DFT results

formula, symmetry, case, functional, remark, defect formation energy [eV]
tetragonal InN4Sc2Y, "I-4m2, #119", "neutral Sc-on-In antisite (ScIn), 32-atom supercell, elemental reference states", PET-OMat-S+D3(BJ) (machine-learned potential), -, -4.5
InAlSb2, R3m, "neutral Sb vacancy (next to 1 Al and 3 In), 28-atom cell, from the pure elements", PBEsol, doubtful, 2.0
hexagonal Laves phase CaMg2, -, "neutral vacancy on the Mg sublattice (VMg) (12-fold site), in the magnesium-rich limit, using a cell of 36 atoms", LDA, doubtful: it includes the strain energy of another functional's geometry, 1.0
trigonal S2SeTeW2, "P3m1, #156", "neutral interstitial S (S_i), 24-atom supercell, elemental reference states", optB88-vdW, doubtful: it includes the strain energy of another functional's geometry, 1.1
trigonal C2Ge3S2, "P3, #143", "neutral interstitial C (C_i), 28-atom supercell, elemental reference states", BLYP, doubtful: it includes the strain energy of another functional's geometry, 1.0
trigonal NbS7SeW3, "P3m1, #156", "neutral vacancy on the S sublattice (VS) (site 7 of 7), 36-atom supercell, elemental reference states", optB88-vdW, doubtful: it includes the strain energy of another functional's geometry, 3.1
C49 TiSi2, Cmcm, "neutral B interstitial, 30-atom cell, Si-rich", PBEsol, -, 2.4
tetragonal AsNa2PRe2, "P4mm, #99", "neutral vacancy on the Na sublattice (VNa) (next to 1 As, 4 Na, 4 P and 4 Re), biaxially strained by +3% in the (001) plane, supercell of 24 atoms, pure-element chemical potentials", PBE, -, 0.9
monoclinic ordered W0.75Mo0.25Si2, "P2/m, #10", "neutral vacancy on the Si sublattice (VSi) (site 1 of 4), 24-atom supercell, elemental reference states", r2SCAN, -, 2.8
tetragonal ordered Zr0.75Ti0.25N, "P4/mmm, #123", "neutral vacancy on the Zr sublattice (VZr) (site 2 of 2), biaxially strained by +0.75% in the (001) plane, supercell of 32 atoms, pure-element chemical potentials", PBE, -, 3.2
rhombohedral CdF6Sn, "R-3, #148", "neutral Cu interstitial defect (Cu_i), 32-atom supercell, elemental reference states", PBE, doubtful, 2.1
trigonal Al2Ga3InN6, "P3m1, #156", "neutral In-on-Ga antisite (InGa) (site 2 of 3), 36-atom supercell, elemental reference states", PBE, doubtful: it includes the strain energy of another functional's geometry, 1.7
tetragonal BeCrO4 (beryllium chromate), "I-4, #82", "neutral vacancy on the O sublattice (VO), under oxygen-rich conditions", r2SCAN+U, -, 3.5
rhombohedral AsGaInSb, "R3m, #160", "neutral vacancy on the Sb sublattice (VSb), 28-atom supercell, elemental reference states", PBE, -, 2.8
BiSb3Se3Te3, -, "neutral Se-on-Te antisite (SeTe) (site 3 of 3) in a sheet, 20-atom supercell, elemental reference states", MACE-MPA-0 (machine-learned potential), -, -0.1
monoclinic ordered Al0.75Ga0.25P, "Cm, #8", "neutral vacancy on the Al sublattice (VAl) (site 1 of 3), 32-atom supercell, elemental reference states", PBE+D3, doubtful: it includes the strain energy of another functional's geometry, 4.7